Computed values

Compound & Space group & Case & Theory & Result \\
\hline
rhombohedral Fe$_3$V$_2$W(PO$_4$)$_6$ & R3, rhombohedral & - & r2SCAN+U & distance to the next valence band of its spin 0.00 eV; distance to the valence top of the other spin 0.35 eV \\
tetragonal KAg$_2$PS$_4$ & I$\bar{4}$2m, tetragonal & - & r2SCAN+D3 & formation energy -0.60 eV/atom \\
tetragonal WPtAg & P4/nmm, tetragonal & -2.4% (001) biaxial strain & r2SCAN+D3(BJ)-ATM+SOC & density of states within about 0.2 eV of the Fermi level 0.479 states/eV per atom; energy relative to the unstrained cell 22.52 meV/atom; mean in-plane stress, positive in tension -9.215 GPa \\
cubic ScFe$_2$ & Fd$\bar{3}$m, cubic & - & PBEsol & electron phonon coupling lambda (carriers by spin, minority) 0.25; transport electron phonon coupling (carriers by spin, minority) 0.24 \\
cubic CaSnF$_6$ & Fm$\bar{3}$m, cubic & F$_{i}$ & r2SCAN with HSE06 band edges & emission width at 300 K (electron capture at charge 0) 1.02 eV \\
triclinic K$_2$Bi$_2$O$_5$ & P1, triclinic & - & r2SCAN shifted to the HSE06 gap & onset of direct absorption at 1 per μm 3.55 eV; theoretical onset above band gap 0.31 eV; onset of direct absorption at 10 per μm 3.57 eV; direct absorption at 589 nm 0.00 per μm; efficiency of an ideal solar cell 0.5 μm thick by direct absorption 1.0 % \\
monoclinic ZrNbSn$_2$S$_8$ & Pm, monoclinic & Bi$_{Sn}$ (site 2 of 2), site fraction 1/8 & HSE12s & density of states within about 0.4 eV of the Fermi level 0.158 states/eV per atom \\
tetragonal VGaAl$_2$ & I4/mmm, tetragonal & - & r²SCAN & plasma energy (a) 1.7 eV; plasma energy (c) 1.2 eV \\